Calculated properties

Task: estimate the r2SCAN result for MgZn₂S₃ [Fdd2, orthorhombic].
Answer: volume of the conventional unit cell (Z = 16) 1975 Å³ and volume per atom 20.57 Å³

Task: estimate the SCAN result for Mg₂CuCd [Fm-3m, cubic].
Answer: cell volume 278.7 Å³ and number of atoms in the cell 16

Task: estimate the r2SCAN result for K₃AlGa₂Sb₃H₃ [Cm, monoclinic].
Answer: cell volume 619.5 Å³, number of atoms in the cell 24 and volume per atom 25.81 Å³

Q: What does rev-vdW-DF2 give for Au₂InAlS₂Se₂ [P1, triclinic]?
A: The volume of the unit cell (8 atoms) is 192.5 Å³.

Q: What does r2SCAN+rVV10 give for TlYO₂Br₂ [Pmmn, orthorhombic]?
A: The unit cell volume (12 atoms) is 280.6 Å³.

Task: estimate the r2SCAN0 result for SrLiSb [P6₃/mmc, hexagonal].
Answer: unit cell volume 167.9 Å³ and number of atoms in the cell 6

Q: What does PBEsol give for NaLa₃Zn₄Sn₄ [P-6m2, hexagonal]?
A: The unit-cell volume (Z = 1) is 287.8 Å³ and the volume per atom is 23.98 Å³.

Task: estimate the r2SCAN result for Sn₅Si₄C₃ [Pm, monoclinic].
Answer: unit cell volume 243.6 Å³ and number of formula units Z 1

Task: estimate the r2SCAN+rVV10 result for KNa₃Cl₄ [Pm-3m, cubic].
Answer: volume of the conventional unit cell 194.3 Å³ and number of formula units Z 1

Task: estimate the WC result for In₂PSb [P3m1, trigonal].
Answer: conventional cell volume (4 atoms) 121.3 Å³ and volume per atom 30.34 Å³

Task: estimate the SevenNet-0 (machine-learned potential) result for Li₃CoC₄ [Immm, orthorhombic].
Answer: unit cell volume 160.0 Å³ and number of formula units Z 2

Task: estimate the r2SCAN result for MnBi₄ [Cmmm, orthorhombic].
Answer: unit cell volume 311.7 Å³, number of formula units Z 2 and volume per atom 31.17 Å³

Q: What does r2SCAN give for BeB₂S₄ [I-4, tetragonal]?
A: The unit-cell volume (Z = 2) is 198.0 Å³.

Task: estimate the PET-MAD-S 1.6 (machine-learned potential) result for ScGeTe [P4/nmm, tetragonal].
Answer: cell volume V 133.3 Å³ and number of formula units Z 2

Task: estimate the rSCAN result for ZrIrCuIn [F-43m, cubic].
Answer: unit cell volume 270.2 Å³ and number of atoms in the cell 16

Q: What does PBEsol give for AlB2-type VB₂?
A: The unit cell volume is 22.98 Å³ and the number of formula units Z is 1.

Q: What does PBEsol give for In₃PSb₂ [P3m1, trigonal]?
A: The cell volume is 188.6 Å³ and the number of formula units Z is 1.

Task: estimate the LDA result for Zr₂C [R-3m, rhombohedral].
Answer: cell volume (hexagonal axes) 146.8 Å³ and number of formula units Z 3

Task: estimate the PET-OMAD-S (machine-learned potential) result for Na₂CdS₂ [P3m1, trigonal].
Answer: unit cell volume (5 atoms) 109.6 Å³

Task: estimate the PBEsol result for V4NbGe4 [I4/m].
Answer: volume of the conventional unit cell 269.5 Å³ and number of formula units Z 2

Q: What does r2SCAN give for TaAgAl₂ [P4/mmm, tetragonal]?
A: The cell volume is 64.32 Å³ and the number of formula units Z is 1.

Task: estimate the revTPSS result for YAlSi [Cmcm, orthorhombic].
Answer: cell volume V (12 atoms) 231.7 Å³ and volume per atom 19.31 Å³

Q: What does r2SCAN+rVV10 give for Nb₂Ni₃RhAl₆ [I4mm, tetragonal]?
A: The cell volume (Z = 2) is 325.4 Å³.

Q: What does r2SCAN+U give for CoGa2O5 [P-1]?
A: The cell volume V (32 atoms) is 325.8 Å³ and the volume per atom is 10.18 Å³.

Q: What does r2SCAN give for YAu [P21/m]?
A: The cell volume V (Z = 2) is 95.11 Å³.

Q: What does r2SCAN give for Sc₂AlN [C2/c, monoclinic]?
A: The unit cell volume (Z = 12) is 774.2 Å³ and the volume per atom is 16.13 Å³.

Task: estimate the HSE06 result for Zr₃Ta₃SiGe₂ [P-6, hexagonal].
Answer: volume of the unit cell 163.9 Å³ and number of formula units Z 1

Task: estimate the LDA result for InGa₃P₃As [P3m1, trigonal].
Answer: cell volume V 173.8 Å³ and number of formula units Z 1

Q: What does PBEsol give for TaAs₂ [C2/m, monoclinic]?
A: The unit cell volume is 212.3 Å³, the number of formula units Z is 4 and the volume per atom is 17.69 Å³.

Task: estimate the PBE result for TiO₂ [P4₂/nmc, tetragonal].
Answer: unit-cell volume (Z = 2) 61.33 Å³ and volume per atom 10.22 Å³

Task: estimate the r2SCAN+rVV10 result for Pu₂BrCl₅ [Pm, monoclinic].
Answer: conventional cell volume 204.1 Å³ and number of atoms in the cell 8

Q: What does PBEsol give for Ga₃P₂As [P3m1, trigonal]?
A: The cell volume V (6 atoms) is 125.5 Å³ and the volume per atom is 20.91 Å³.